compound  space group  method  remark  result
SnPd₂Mg₂  P4/mbm  r2SCAN meta-GGA  -  nearest-neighbour Mg–Pd distance 2.70 Å; nearest-neighbour Pd–Sn distance 2.81 Å
PrAg2Si2  I4/mmm  r2SCAN meta-GGA  -  mean interband ε″ (800–2500 nm) 24
La6Cu5Au  Immm  r2SCAN meta-GGA  -  ε2 at 0.5 eV excluding the intraband (Drude) term 36; ε2 at 0.75 eV excluding the intraband (Drude) term 25; ε2 at 1 eV excluding the intraband (Drude) term 20; ε2 at 1.25 eV excluding the intraband (Drude) term 16; ε2 at 1.5 eV excluding the intraband (Drude) term 14; ε2 at 2 eV excluding the intraband (Drude) term 15
AgYBaSe₃  Cmcm  HSE06 with spin–orbit coupling  -  intrinsic electrical conductivity divided by the relaxation time at 900 K 1.9e-05 ×10¹⁸ per Ω m s
Ga₂MgGeN₄  Pmm2  DFT-LDA  doubtful  ε(0) 10
Sc₅As₂Te₂  Cmce  r2SCAN meta-GGA  -  single-crystal elastic constant C44 41.6 GPa; single-crystal elastic constant C55 42.9 GPa; single-crystal elastic constant C66 29.7 GPa
LaFeGe2  P-1  r2SCAN meta-GGA  -  single-crystal elastic constant C24 -9.4 GPa; single-crystal elastic constant C25 -3.6 GPa; single-crystal elastic constant C26 7.4 GPa; single-crystal elastic constant C34 -8.0 GPa; single-crystal elastic constant C35 3.0 GPa; single-crystal elastic constant C36 -5.3 GPa
CsScSe₂O₈  P3̄m1  r2SCAN meta-GGA  -  electron effective mass m* 0.67 m_0
PbZn₂SeS₃  Cm  PBEsol+D3  -  formation energy -0.5 eV/atom
amorphous Fe84B16  -  r2SCAN meta-GGA  a learned potential made the glass  harmonic lattice specific heat CV at 100 K 0.236 kJ/(kg K); harmonic lattice specific heat CV at 150 K 0.333 kJ/(kg K); harmonic lattice specific heat CV at 200 K 0.390 kJ/(kg K); harmonic lattice specific heat CV at 250 K 0.424 kJ/(kg K); harmonic lattice specific heat CV at room temperature 0.447 kJ/(kg K); harmonic lattice specific heat CV at 400 K 0.473 kJ/(kg K)
Y₂PbO₂  I4/mmm  r2SCAN meta-GGA  -  N(EF) 0.24 per eV per atom
PtBaS₂  Cmcm  r²SCAN with spin–orbit coupling  The undoped crystal's own electrons and holes change the coefficient by 10 μV/K or more up to 10¹⁹ per cm³ at 300 K, up to 10²⁰ at 600 K and up to 10²⁰ at 900 K, and the second set's often at heavier doping and lower temperature too. Those values, of which some even have their sign reversed, hang on the gap, and on giving electrons and holes the same relaxation time. r2SCAN usually makes a gap too narrow. HSE06 gives these bands a gap of 0.92 eV  intrinsic carrier concentration ni at room temperature 9.5e+17 cm⁻³; intrinsic carrier concentration ni at T = 600 K 2.3e+19 cm⁻³; intrinsic carrier concentration ni at T = 900 K 8.9e+19 cm⁻³